Simulation summary

Ta₃W₂ (C2/m, No. 12) by SevenNet-0 (machine-learned potential) -> unit cell volume 173.8 Å³, number of atoms in the cell 10
antimony selenide bromide (SbSeBr) (P3m1, No. 156) by rev-vdW-DF2 -> cell volume V 89.33 Å³, number of atoms in the cell 3
PdS2Br6 (P-1) by r2SCAN+rVV10 -> volume of the conventional unit cell 254.7 Å³, number of formula units Z 1
alpha-Ti (P63/mmc) by DFT (r2SCAN) -> cell volume 34.62 Å³, number of atoms in the cell 2, volume per atom 17.31 Å³
GeMgO₅Sn (C2/c, No. 15) by DFT-PBEsol -> conventional cell volume 382.2 Å³, number of atoms in the cell 32
Co₃Sc₂Si₅ (C2/c, No. 15) by DFT (r2SCAN) -> volume of the conventional unit cell (40 atoms) 542.0 Å³
Ir₃LiSr₂ (R3̄m, No. 166) by DFT (r2SCAN) -> volume of the unit cell (hexagonal axes) 349.6 Å³, number of atoms in the cell 18
Au₂Hf₃Zn₄ (C2/m, No. 12) by DFT (r2SCAN) -> volume of the unit cell 307.4 Å³, number of formula units Z 2, volume per atom 17.08 Å³
C₁₀H₈Br₂Cl₂N₂Pd (P1̄, No. 2) by PET-MAD-S 1.6+D3(BJ) (machine-learned potential) -> volume of the unit cell (25 atoms) 346.7 Å³
TiHCl (Pmmn) by rev-vdW-DF2 -> unit cell volume (6 atoms) 91.38 Å³
ordered Zr₀.₇₅Hf₀.₂₅Si (Pm, No. 6) by r2SCAN+SOC -> unit cell volume (8 atoms) 139.7 Å³
HgMgS₂ (R3m, No. 160) by WC -> unit-cell volume (hexagonal axes) 288.8 Å³, number of formula units Z 3
C₁₆H₁₈O₄ (P1̄, No. 2) by r2SCAN+rVV10 -> conventional cell volume (Z = 2) 592.0 Å³
antimony arsenide (SbAs) (P2/m, No. 10) by r2SCAN+rVV10 -> cell volume 107.5 Å³, number of atoms in the cell 4
O₉Ti₃Y₂ (Pnma, No. 62) by DFT (r2SCAN) -> unit cell volume 668.1 Å³, number of formula units Z 4
BaN₃Sr₂Ta (Amm2, No. 38) by PET-MAD-S 1.6+D3(BJ) (machine-learned potential) -> unit cell volume (28 atoms) 577.6 Å³
LuCuZnAs2 (P3m1) by DFT (r2SCAN) -> conventional cell volume 94.56 Å³, number of atoms in the cell 5
CdIn₂LaZn (I4̄m2, No. 119) by PBEsol+D3(BJ) -> unit cell volume 229.3 Å³, number of formula units Z 2
Cl₆Cs₃Ga (Fm3̄m, No. 225) by PET-OMat-S (machine-learned potential) -> unit cell volume (40 atoms) 1453 Å³
Cd₂HgS₂Se (I4̄m2, No. 119) by PET-OMAD-S (machine-learned potential) -> cell volume V 312.1 Å³, number of formula units Z 2
CrNi₆Sb (P4/mmm, No. 123) by DFT-PBEsol -> unit cell volume 92.58 Å³, number of atoms in the cell 8
B₃W₂ (Imm2, No. 44) by hybrid DFT (HSE06) -> unit cell volume (10 atoms) 96.14 Å³
ordered Mg₀.₅Zn₀.₅O (Cm, No. 8) by SevenNet-0 (machine-learned potential) -> cell volume 197.2 Å³, number of atoms in the cell 16
AgTi (R3̄m, No. 166) by hybrid DFT (HSE06) -> volume of the conventional unit cell (hexagonal axes) 103.0 Å³, number of atoms in the cell 6